DFT results

Compound  Symmetry  System  Theory  Remark  Result
LaSiP3  P21/c  -  r2SCAN meta-GGA  -  volume 22.1 Å³ per atom
Cu2GaAlSe2S2  C2  Si on Al's site, in the growth that favours it most  r2SCAN with HSE06 band edges  further charges may be stable  ΔH$_{f}$ (E$_{F}$ = E$_{VBM}$ + E$_{g}$/2) 0.60 eV
Mg$_{2}$CdTe$_{3}$  Cc, no. 9  -  HSE06 hybrid DFT  -  theoretical direct gap E$_{g}$^dir 2.65 eV
Pb$_{6}$SnSe$_{7}$  I4/mmm, no. 139  -  r2SCAN meta-GGA  -  wavenumber of the lowest-lying optical phonon at the Brillouin zone centre (negative if imaginary) -64.54 cm^-1
WNi14Ga  P4/mmm  -  r2SCAN meta-GGA  -  EFG V$_{zz}$ (W) -5.25 ×10²¹ V/m²; η$_{Q}$(W) 0.00; EFG V$_{zz}$ (Ga) -0.60 ×10²¹ V/m²; η$_{Q}$(Ga) 0.00; modulus of the gallium nuclear quadrupole coupling e²Qq/h 2.48 MHz; highest Ga NQR frequency 1.24 MHz
Ti$_{2}$PtZn$_{2}$  I4/mmm, no. 139  -  r2SCAN meta-GGA  -  400–700 nm absorption cross section per volume of a sphere in water in the small-particle limit 13 μm²/μm³; 700–1350 nm absorption cross section per volume of a sphere in water in the small-particle limit 5.6 μm²/μm³
Ni2PtSb  P4/mmm  -  r2SCAN meta-GGA  -  hyperbolic window width 0.00 eV; mean imaginary part of the interband dielectric function from 800 to 2500 nm 30
AlZrZn$_{2}$  P4/mmm, no. 123  -  PET-MAD-S 1.6 (machine-learned potential)  doubtful: it relaxed to a cell whose proportions differ from the given one's by over 8%; without LO-TO splitting  highest optical phonon frequency at Γ 250 cm^-1
CaAgSbTe3  P21/m  -  r2SCAN+rVV10  -  elastic shear modulus 16.1 GPa; Young's modulus 42.4 GPa; transverse contraction ratio 0.31; crystallographic density D$_{x}$ 6.05 g/cm³; bulk modulus −V(∂P/∂V) 36.6 GPa; universal anisotropy index A^U 1.5
Hf$_{2}$TiIrAu$_{2}$Al$_{3}$  Amm2, no. 38  -  r2SCAN meta-GGA  -  EFG V$_{zz}$ (Hf) -7.97 ×10²¹ V/m²; η$_{Q}$(Hf) 0.52; modulus of the hafnium nuclear quadrupole coupling e²Qq/h 649 MHz; highest Hf NQR frequency 135 MHz; EFG V$_{zz}$ (Ti) -2.07 ×10²¹ V/m²; η$_{Q}$(Ti) 0.60
Zr$_{4}$ZnAl  I422, no. 97  -  r2SCAN meta-GGA  -  DOS at E$_{F}$ 0.66 per eV per atom
Er2ReB6  Pbam  (100) surface, ending in B over half a plane of B and Er  r2SCAN meta-GGA  -  displacement of surface boron atoms away from the middle of the slab -0.33 Å